Calculated properties

crystal	space group	system	method	hole mass (harmonic mean over directions) [m_e]
rutile SnO2	P42/mnm	at 15 GPa	DFT (PBEsol)	1.304